Computed values

trigonal TiSSe (P-3m1)
functional: PBE+D3(BJ)
volume of the unit cell: 115.1 Å³
number of formula units Z: 2